DFT results

Q: What does r²SCAN give for FeCo7 (space group #166)?
A: The highest magnetic moment on any atom is 2.90 μB, the saturation magnetization is 2.04 T, the unsigned degree of spin polarisation at E_F is 63 % and the energetic preference for ferromagnetism over the lowest-lying alternative ordering is 77 meV per magnetic atom.